We ran r²SCAN on YIrGa (Pnma) (NSP calculation) and found that its D_calc is 10.24 g/cm3, its E_coh is 5.63 eV per atom and its DOS at the Fermi level is 0.67 per eV per atom.
We ran r²SCAN on FrRaBiThO6 (F-43m) and found that its magnetic moment is 0.00 μB/atom.
We ran r2SCAN+rVV10 on RbTlS₂ (I4/mcm) and found that its mean atomic volume is 27.5 Å^3/atom.
When Cs₂HBr (R-3m) is calculated with G0W0 from r2SCAN, the computed minimum direct gap minus fundamental gap from G0W0, excluding exciton binding is 0.16 eV.
We ran GGA-PBEsol on BiPaO4 (I41/amd) and found that its low-frequency dielectric constant is 41.6.
When CdZnP2S6 (C2) is calculated with r2SCAN+rVV10, the D_calc is 3.44 g/cm3 and the formation energy ΔEcp relative to the most competing phases is 2 meV/atom.
When MnPtTe₂S (P-3m1) is calculated with r2SCAN+rVV10, the mean atomic volume is 23.5 Å^3/atom.
We ran GGA-PBEsol on BGaAl₂N₄ (I-4) and found that its lowest optical phonon frequency at Γ (imaginary shown as negative) is 282.1 1/cm, its average ε∞ is 5.126, its average κL at 300 K is 70.67 W/m·K, its phonon thermal conductivity perpendicular to the c-axis at 300 K is 73.30 W/m·K, its κL along the c axis at 300 K is 65.42 W/m·K and its average κL at 300 K (isotopically pure) is 75.08 W/m·K.
We ran GGA-PBEsol on fluorite-type cobalt disilicide (remark: without LO-TO splitting) and found that its maximum zone-center phonon frequency (no LO-TO splitting) is 343 1/cm.
When ZnIn₂P₂O₇ (P-42₁m) is calculated with r²SCAN, the heat of formation is -1.92 eV per atom.
When Mn2Ir4ZnGa (P4/mmm) is calculated with r²SCAN, the D_calc is 15.33 g/cm3, the formation energy ΔEcp relative to the most competing phases is 11 meV/atom, the E_coh is 5.34 eV per atom and the DOS at the Fermi level is 0.47 per eV per atom.
We ran LDA (VWN) on a sheet of IrO2 (two layers, parallel, O over O) and found that its electronic DOS in a window of about ±0.2 eV centered on the Fermi energy is 0.827 states/eV per atom.
We ran GGA-PBEsol on BaCuAs (P6₃/mmc) and found that its phonon-limited resistivity along the most conductive direction at 300 K is 50.71 μΩ cm, its ratio of the resistivity along the least conductive direction to that along the most conductive is 2.65 and its resistivity of a square wire of width 8 nm at 300 K is 125.4 μΩ cm.
When Li₄Zn₃BeN₄ (P-43m) is calculated with HSE, the mean atomic volume is 8.8 Å^3/atom.
We ran HSE on ThHf(CN₂)N₂ (P3m1) and found that its computed Eg (direct) is 3.23 eV.
We ran DFT-LDA on ordered Sc₀.₅In₀.₅N (P3m1) (biaxially strained by -2% in the (0001) plane) and found that its strain energy Es is 8.100 meV/atom and its average in-plane stress (σxx + σyy)/2 (tensile > 0) is -4.604 GPa.
When Li₄Ni₃AlO₈ (C2/m) is calculated with r²SCAN, the D_calc is 4.52 g/cm3, the formation energy ΔEcp relative to the most competing phases is 13 meV/atom, the E_coh is 4.81 eV per atom and the DOS at the Fermi level is 0.16 per eV per atom.
We ran r²SCAN on LuPaO₄ (P4/mmm) and found that its heat of formation is -3.98 eV per atom.
We ran r²SCAN on UW₄C₄ (P4/m) (remark: the magnetic order is undecided) and found that its largest local moment is 1.48 μ_B, its magnetisation μ0M is 0.01 T, its magnitude of the spin polarization at the Fermi level is 9 % and its energy change from FM to the most stable non-FM ordering is 0.0 meV per magnetic atom.
We ran GGA-PBE on a two-dimensional (2D) nanosheet of tungsten ditelluride (WTe₂) and found that its computed minimum vertical band gap is 1.051 eV.
We ran r²SCAN on α-germanium telluride (R3m) (biaxially strained by -0.8% in the (0001) plane) and found that its lattice parameter along the a axis is 4.153 angstrom, its lattice constant c is 11.12 angstrom, its D_calc is 6.004 g/cm3, its average nearest-neighbour interatomic distance is 2.804 angstrom, its minimum first-shell coordination distance d_min of Ge is 2.804 angstrom and its d_max from Ge to its first coordination shell is 3.290 angstrom. In the lab, unstrained GeTe (R3m) shows a density of 6.14 g/cm³. In the lab, unstrained GeTe (rhombohedral, R3m) shows a = 4.164, c = 10.69 Å (298 K, hexagonal axes).
We ran DFT-LDA on TiAg₃ (P4/mmm) (remark: doubtful: it includes the strain energy of another functional's geometry) and found that its heat of formation is 0.04 eV per atom.
When strontium nitride iodide (Sr₂NI) (R-3m) (NSP calculation) is calculated with r2SCAN+rVV10, the compression modulus is 48 GPa.
We ran r²SCAN on silver subfluoride (Ag₂F) (P-3m1) (under uniaxial strain of -1% in the [1-100] direction) and found that its lowest optical phonon frequency at Γ (imaginary shown as negative) is 77.71 1/cm.
We ran r²SCAN on CaCuO₂ (P4/mmm) and found that its lowest optical phonon frequency at Γ (imaginary shown as negative) is 132.4 1/cm.
We ran r²SCAN on a two-dimensional (2D) nanosheet of WAsBr (biaxial strain ε∥ = +1%) (remark: doubtful) and found that its ionisation energy is 6.05 eV.
We ran r²SCAN on La₂AgSBr₅ (Cm) (temperature: 300) and found that its phonon thermal conductivity κph in the direction where it is highest, from the Boltzmann equation with r2SCAN at 300 K is 1.38 W/m·K, its isotopically pure average lattice thermal conductivity at 300 K (r2SCAN, BTE) is 0.92 W/m·K, its four-phonon contribution to the total scattering rate of heat-carrying phonons at 300 K (BTE, r2SCAN) is 10 % and its r2SCAN BTE mean free path Λ50 at 50% thermal conductivity accumulation at 300 K is 17.2 nm.
When rubidium diuranate (Rb₂U₂O₇) (P2₁/c) is calculated with r²SCAN (remark: without LO-TO splitting), the maximum zone-center phonon frequency (no LO-TO splitting) is 775 1/cm.
When Li₂MgSiSe₄ (I-4) is calculated with HSE, the computed Eg (direct) is 3.88 eV.
When Pd3Pb2S2 (R-3m) is calculated with HSE, the computed electronic band gap is 0.00 eV.
When Th₂TiIr₃Al₈ (Cmcm) is calculated with r²SCAN, the heat of formation is -0.82 eV per atom.
When Al₃PN₂ (P3m1) is calculated with GGA-PBEsol, the heat of formation is -0.90 eV per atom.